Computed values

When the (013) surface of Ca3Ni4As4 (Immm) is calculated with PET-MAD, the adsorption energy of intact CH4 from a machine-learned potential, with geometries optimized by the same potential is -0.31 eV.